First-principles data

We ran r2SCAN meta-GGA on a (001)-oriented surface of MgNi8In3N2 (P2/m) (remark: on (001), C next to Ni, O to Mg and Ni) and found that its activation barrier Ea for CO2(ads) dissociation calculated with the r2SCAN functional is 0.38 eV.